crystal & symmetry & functional & energy of formation [eV/atom] \\
\hline
triclinic YMgFe2O6 & P1 & r²SCAN+U & -2.40 \\